DFT results

Mo1 Nb1 S4 (Pmmn, No. 59), (010) surface by r2SCAN -> vacuum work function 6.21 eV
Al2 Pt5 Y1 (I4/mmm, No. 139), (103) surface, Pt termination above Al by r2SCAN -> vacuum work function 4.17 eV
Pd3 V1 (Pm-3m, No. 221), (111) surface, thickness t = 11.1 Å by HSE06 -> vacuum work function 4.55 eV
Al7 Au3 Ho1 (R-3c, No. 167), (0001) surface, 3 Al termination above Au3Al by r2SCAN -> vacuum work function 4.34 eV
Ge1 Nb9 Ni4 (I4/mcm, No. 140), (110) surface, 2 Nb termination above Ni2Ge2 by r2SCAN -> vacuum work function 3.78 eV
MgRuO4 (P2/c), (110) surface, ending in 2 O (out of 3 O) over O (out of 3 O) and O by r2SCAN -> vacuum work function 6.17 eV
Ge1 Pt1 Rh1 (F-43m, No. 216), (110) surface, thickness t = 8.1 Å by PBEsol -> vacuum work function 4.96 eV
Pd3 S4 Sm1 (Pm-3n, No. 223), (211) surface by r2SCAN -> vacuum work function 5.06 eV
Fe3Ir13 (Amm2), (110) surface by r2SCAN -> vacuum work function 4.96 eV
La1 Ni1 Ru1 Si2 (I-4m2, No. 119), (101) surface, Ni termination above Si by r2SCAN -> vacuum work function 4.97 eV
La1 N1 Rh2 Si2 (I4/mmm, No. 139), (101) surface, La termination above Rh by r2SCAN -> vacuum work function 2.44 eV
titanium (Fmmm, No. 69), (001) surface, Ti termination above Ti by r2SCAN -> vacuum work function 4.08 eV [observed: Ti (P63/mmc): work function 4.33 eV (clean surface in vacuum)]
Ti3SnC (Cmcm), (021) surface, ending in Sn over Ti by r2SCAN -> vacuum work function 4.17 eV
strontium digermanide (P-3m1, No. 164), (02-21) surface by r2SCAN -> vacuum work function 3.56 eV
C1 La1 Sc1 (Pmmn, No. 59), (012) surface, LaSc termination above C by r2SCAN+rVV10 -> vacuum work function 3.09 eV
La2PdAs (Cmcm), (001) surface, 8.7 Å film by r2SCAN -> vacuum work function 2.89 eV
Mn2 Si2 Y1 (I4/mmm, No. 139), (001) surface by r2SCAN -> vacuum work function 2.88 eV
W5Mo (Cmmm), (021) surface, ending in Mo over W by r2SCAN -> vacuum work function 3.83 eV
Os3Sn7 (Im-3m), (110) surface by r2SCAN -> vacuum work function 4.37 eV
Al1 Be1 Ni2 (Fm-3m, No. 225), (210) surface, without spin polarization by r2SCAN -> vacuum work function 4.49 eV
Cu2InSeS2 (Cc), (010) surface, 11.6 Å film by LDA -> vacuum work function 5.62 eV
Al2 Ba3 Si1 Sn1 (Imm2, No. 44), (011) surface, Ba termination above Sn by r2SCAN -> vacuum work function 2.35 eV
Ca1 S2 Y1, (110) film, ≈11-Å-thick layer, film plane {100} in the underlying cubic frame by AM05 (remark: doubtful) -> vacuum work function 1.88 eV
Al1 Ge2 Pd7 (I4/mmm, No. 139), (100) surface, thickness t = 8.0 Å by optPBE-vdW -> vacuum work function 4.86 eV